Computed values

| Formula | Symmetry | Case | observed | Theory | Result |
|---|---|---|---|---|---|
| tetragonal SnY₂Ge₂ | P4/mbm | - | - | r²SCAN | width of hyperbolic range 0.00 eV; mean interband ε2 from 800 to 2500 nm 38 |
| orthorhombic Zn₃CdS₂Se₂ | Amm2 | - | - | HSE06 | calculated smallest direct gap 2.229 eV |
| rhombohedral Hg₆NaF₁₂ | R3̄ | - | - | r²SCAN | interband ε2 (0.5 eV) 5.7; interband ε2 (0.75 eV) 1.7; interband ε2 (1 eV) 0.69; interband ε2 (1.25 eV) 0.30; interband ε2 (1.5 eV) 0.18; interband ε2 (2 eV) 0.10 |
| hexagonal Mg₆La₂Si₃ | P6̄2m | - | - | r²SCAN | shear modulus 43.9 GPa; Young's modulus 105 GPa; Poisson ratio 0.20; density 3.32 g/cm³; hydrostatic bulk modulus 57.3 GPa; universal anisotropy index 0.02 |
| tetragonal GaAu₅Cu₂ | I4/mmm | - | - | r²SCAN | field gradient Vzz (Cu) 2.10 ×10²¹ V/m²; field gradient's asymmetry (Cu) 0.28; quadrupole coupling size (Cu) 11.2 MHz; highest NQR line (Cu) 5.66 MHz |
| C17H12O3S | P21 | - | - | r²SCAN+rVV10 | distance to the next valence band 0.01 eV |
| tetragonal MoPa₂Si₂ | P4/mbm | - | - | r²SCAN | states at the Fermi level 0.89 per eV per atom |
| hexagonal AlZr₄N₂ | P6₃/mmc | - | - | PBEsol | formation energy -1.25 eV per atom |
| tetragonal LaOF(100)/cuprite Cu₂O(110) | - | - | - | r²SCAN+rVV10 with HSE06 band edges | valence offset (film less substrate) -2.11 eV; conduction offset (film less substrate) 2.33 eV |
| monoclinic AlRb₃O₃ | C2/m | - | - | HSE06 | calculated least direct gap 4.29 eV; calculated band gap with spin-orbit coupling 4.29 eV |
| orthorhombic Ti₄O | Pmmm | - | - | r²SCAN | bulk modulus 145 GPa |
| low-temperature Li₃AsO₄ | - | - | formation enthalpy = -1702.4 kJ/mol (298 K) | r²SCAN | formation energy -2.09 eV per atom |
| orthorhombic InBiEu₂O₇ | Imma | - | - | r²SCAN | sizes of spin moments (with spin-orbit coupling, Eu) 5.97 μB; net spin moment (with spin-orbit coupling) 11.95 μB per formula unit |
| orthorhombic PtSr₃P₂ | Pnma | - | - | r²SCAN+rVV10 shifted to the HSE06 gap | refractive index at long wavelengths 3.46; electronic permittivity 11.9; refractive index at 589 nm 3.65; birefringence at long wavelengths 0.549; birefringence at 589 nm 0.612; onset of direct absorption at 1 per μm 0.67 eV |
| MgCr2F12 | P-1 | - | - | r²SCAN+U+rVV10 | hole mass within layers 11 m_e; hole density of states mass 9.1 m_e; effective density of valence states at 300 K 6.9e+20 per cm³; distance to the next valence band of its spin 0.01 eV; distance to the valence top of the other spin 1.43 eV |
| tetragonal La₄Mg₃Ge | P4/mmm | Cd dopant on a Mg site (14-fold site), 1 in 12 | - | r²SCAN | lattice constant a 3.987 Å; lattice constant c 15.14 Å; mean distance from the doped site to its 14 nearest neighbours 3.673 Å; change in volume per atom -0.324 % |
| trigonal VCaSbO₆ | P3̄1c | electrons | - | r²SCAN with spin–orbit coupling | highest power factor over relaxation time (300 K) 8.7 ×10¹⁰ W/(m K² s); highest power factor over relaxation time (600 K) 16 ×10¹⁰ W/(m K² s); highest power factor over relaxation time (900 K) 21 ×10¹⁰ W/(m K² s) |
| monoclinic Zn₂Si₂SbAs₃ | C2 | (111̄) surface, top layer ZnAs, then SiAs, from the bulk band edges | - | HSE06 | surface electron affinity 3.82 eV |
| tetragonal CuPd₂Ni | P4/mmm | - | - | r²SCAN | largest atomic moment 0.94 μB; magnetisation 0.29 T; size of the spin polarisation at Fermi level 57 %; lead of parallel spins over the best other order 8 meV per magnetic atom |
| tetragonal PtIrMg₂ | P4/mmm | - | - | r²SCAN | unscreened plasma energy of free electrons 6.29 eV; least unscreened plasma energy over polarisations 5.88 eV; lowest plasmon 16.41 eV; plasmonic quality −ε1/ε2 at 633 nm 0.73; sunlight absorbed by an opaque piece 29 %; daylight through a 10 nm film 28 % |
| tetragonal AlNaSi | P4/nmm | (001) surface | - | r²SCAN | adsorption energy of whole H2O in r2SCAN -0.55 eV |
| rhombohedral ScKO₂ | R3̄m | - | - | PBEsol | bulk modulus 107 GPa |
| orthorhombic Mn₂CoO₆ | Cmce | - | - | r²SCAN+U+rVV10 | Curie temperature 44 K; mean field temperature 86 K; Curie Weiss temperature 86 K; magnon bandwidth 28 meV; spin wave stiffness 13 meV Å²; exchange stiffness 0.37 pJ/m |
| monoclinic WMnSr₂O₆ | P2₁/c | - | - | r²SCAN+U | sizes of spin moments (with spin-orbit coupling, Mn) 4.20 μB |